Simulation summary

[r2SCAN with HSE06 band edges] AgAlP2S6 (Fdd2, #43), F dopant on a S site, site 16b at 0.03 0.27 0.66, in the growth that favours it most: formation energy with the Fermi level at midgap = 1.59 eV
[r2SCAN with HSE06 band edges] BeHgS2 (I-42d, #122), S-on-Hg antisite defect, in the growth that favours it most: formation energy with the Fermi level at midgap = 1.66 eV
[r2SCAN with HSE06 band edges] ordered Ge0.3125Si0.6875 (P1, #1), In dopant on a Ge site, site 1a at 0.49 0.43 0.69, in the growth that favours it most: formation energy with the Fermi level at midgap = 0.88 eV
[r2SCAN with HSE06 band edges] beta-Li3O4Ta, Mg dopant on a Li site, site 8f at 0.04 0.1 0.13, in the growth that favours it most (remark: further charges may be stable): formation energy with the Fermi level at midgap = -1.15 eV
[r2SCAN+rVV10 with HSE06 band edges] 1T-HfS2 (P-3m1, #164), Dy dopant on a Hf site, in the growth that favours it most: formation energy with the Fermi level at midgap = 0.79 eV
[r2SCAN+rVV10 with HSE06 band edges] Cl6PtRb2 (Fm-3m, #225), Nd dopant on a Pt site, in the growth that favours it most: formation energy with the Fermi level at midgap = 2.03 eV
[r2SCAN with HSE06 band edges] BaDy2O5Pd (P4/mbm, #127), Mg dopant on a Dy site, in the growth that favours it most (remark: further charges may be stable): formation energy with the Fermi level at midgap = 0.61 eV
[r2SCAN+rVV10 with HSE06 band edges] PbS (Cmcm, #63), S vacancy, in the growth that favours it most (remark: further charges may be stable): formation energy with the Fermi level at midgap = 0.61 eV
[r2SCAN with HSE06 band edges] ordered In0.75Al0.25P (P-43m, #215), interstitial P, in the growth that favours it most: formation energy with the Fermi level at midgap = 2.84 eV
[r2SCAN with HSE06 band edges] Al2MgO4 spinel, Sc dopant on a Mg site, in the growth that favours it most (remark: further charges may be stable): formation energy with the Fermi level at midgap = -0.46 eV
[r2SCAN with HSE06 band edges] GeO4Ti (Cmmm, #65), H at an interstitial site, in the growth that favours it most (remark: further charges may be stable): formation energy with the Fermi level at midgap = -0.26 eV
[r2SCAN with HSE06 band edges] MgNa6S4 (P63mc, #186), Mg vacancy, in the growth that favours it most (remark: further charges may be stable): formation energy with the Fermi level at midgap = 1.49 eV
[r2SCAN with HSE06 band edges] Be2SnGeAs4 (I-4), C on As's site, in the growth that favours it most: formation energy with the Fermi level at midgap = 2.05 eV
[r2SCAN with HSE06 band edges] rock-salt MgS (Fm-3m, #225), Dy dopant on a Mg site, in the growth that favours it most (remark: further charges may be stable): formation energy with the Fermi level at midgap = -0.56 eV
[r2SCAN+rVV10 with HSE06 band edges] monoclinic InSe (C2/m, #12), Cl dopant on a Se site, in the growth that favours it most: formation energy with the Fermi level at midgap = 0.29 eV
[r2SCAN with HSE06 band edges] ordered Cd0.5Zn0.5SiP2 (I-4, #82), H at an interstitial site, in the growth that favours it most: formation energy with the Fermi level at midgap = 1.54 eV
[r2SCAN with HSE06 band edges] Mg2SnGeN4 (Pmn21), Al on Sn's site, in equilibrium with the phases into which the crystal would decompose (remark: further charges may be stable): formation energy with the Fermi level at midgap = 1.25 eV
[r2SCAN with HSE06 band edges] AgAsO6Te (P-31c, #163), Mo dopant on an As site, in equilibrium with the phases into which the crystal would decompose: formation energy with the Fermi level at midgap = 1.32 eV
[r2SCAN with HSE06 band edges] Ca2Ta2O7 (C2/m), La on Ca's site, in the growth that favours it most: formation energy with the Fermi level at midgap = -0.82 eV
[r2SCAN with HSE06 band edges] orthorhombic Ru2Si3, Ru vacancy, site 4c at 0 0.04 0.25, in the growth that favours it most (remark: further charges may be stable): formation energy with the Fermi level at midgap = 2.19 eV
[r2SCAN with HSE06 band edges] Ca2O7V2 (C2/m, #12), interstitial O, in the growth that favours it most: formation energy with the Fermi level at midgap = 2.19 eV
[r2SCAN+rVV10 with HSE06 band edges] AsInTeZn (R3m, #160), F dopant on a Te site, in the growth that favours it most (remark: further charges may be stable): formation energy with the Fermi level at midgap = 1.34 eV
[r2SCAN+rVV10 with HSE06 band edges] HgZnSe2 (Pna21), interstitial H, in the growth that favours it most: formation energy with the Fermi level at midgap = 1.18 eV
[r2SCAN+rVV10 with HSE06 band edges] AsBaLi (P-6m2, #187), Ge dopant on an As site, in the growth that favours it most: formation energy with the Fermi level at midgap = 0.82 eV
[r2SCAN with HSE06 band edges] AlB6O18Sr6Y (R-3, #148), B vacancy, in the growth that favours it most: formation energy with the Fermi level at midgap = 2.01 eV
[r2SCAN+rVV10 with HSE06 band edges] BiInTeS2 (P21/m), Bi on In's site, in the growth that favours it most (remark: further charges may be stable): formation energy with the Fermi level at midgap = 0.44 eV
[r2SCAN with HSE06 band edges] CaGa2S4 (Fddd, #70), N dopant on a S site, site 32h at 0.0 0.34 0.5, in the growth that favours it most: formation energy with the Fermi level at midgap = 1.89 eV
[r2SCAN with HSE06 band edges] CdCu2GeS3Se (Cm, #8), N dopant on a Se site, in the growth that favours it most: formation energy with the Fermi level at midgap = 2.68 eV
[r2SCAN+rVV10 with HSE06 band edges] AgCd2InSe4 (I-42m, #121), Mg dopant on an In site, in the growth that favours it most: formation energy with the Fermi level at midgap = 0.59 eV
[r2SCAN+rVV10 with HSE06 band edges] SrCa2BiN (P4/mmm), Bi vacancy, in the growth that favours it most (remark: further charges may be stable): formation energy with the Fermi level at midgap = 0.52 eV
[r2SCAN with HSE06 band edges] calcite-type CO3Zn, O vacancy, in the growth that favours it most: formation energy with the Fermi level at midgap = 2.60 eV
[r2SCAN+rVV10 with HSE06 band edges] KLaTe2 (R-3m, #166), Te vacancy, in the growth that favours it most (remark: further charges may be stable): formation energy with the Fermi level at midgap = 0.28 eV